{"formula": "Al2O6ScY", "sg": "No. 14", "xc": "r2SCAN meta-GGA", "unit cell volume [Å³]": 229.5, "number of formula units Z": 2}
{"formula": "Ac2HfN2S2", "sg": "No. 139", "xc": "DFT (PBEsol)", "unit cell volume (14 atoms) [Å³]": 273.7}
{"formula": "ordered Pt2Ge0.5Si0.5", "sg": "No. 99", "xc": "PET-OMat-S (machine-learned potential)", "unit cell volume (6 atoms) [Å³]": 94.70}
{"formula": "Fe6Ge6Ti", "sg": "No. 191", "xc": "r2SCAN meta-GGA", "volume of the conventional unit cell [Å³]": 176.5, "number of formula units Z": 1, "volume per atom [Å³]": 13.58}